First-principles data

Compound & Space group & Method & Result \\
\hline
Al$_4$Mo$_2$Sc & I4/mmm, tetragonal & DFT (r2SCAN) & cell volume V (Z = 2) 230.9 Å³ \\
La$_4$Si$_4$O$_{13}$ & P-1, triclinic & DFT (r2SCAN) & cell volume V (42 atoms) 574.6 Å³ \\